r2SCAN gives Hf3TaN (Pmn2_1, no. 31) a resistivity times mean free path along worst axis of 64.4 ×10⁻¹⁶ Ω m². r2SCAN predicts that TaNb6W (Amm2, no. 38) has a resistivity times mean free path along worst axis of 6.44 ×10⁻¹⁶ Ω m². r2SCAN gives Na2CrSb2S6 (C2/m) a resistivity times mean free path along worst axis of 275 ×10⁻¹⁶ Ω m² and a spin polarisation of current of -10 %. r2SCAN gives FePd2Au2 (I4/mmm, no. 139) a resistivity times mean free path along worst axis of 13.5 ×10⁻¹⁶ Ω m². r2SCAN predicts that ScNbSnC (P-6m2) has a resistivity times mean free path along worst axis of 99.3 ×10⁻¹⁶ Ω m². r2SCAN gives NiRhP6 (C2/m, no. 12) a resistivity times mean free path along worst axis of 43.8 ×10⁻¹⁶ Ω m² and a spin polarisation of current of -4 %. r2SCAN gives Nb6VMo5 (Immm) a resistivity times mean free path along worst axis of 12.3 ×10⁻¹⁶ Ω m². r2SCAN gives Mg5Au4Zn4 (I4/m, no. 87) a resistivity times mean free path along worst axis of 18.4 ×10⁻¹⁶ Ω m².